r²SCAN run on yttrium zinc sulfide (Y2ZnS4) in Pnma, small electron polaron (remark: no self-trapped carrier was found) finished: E_trap = 0.00 eV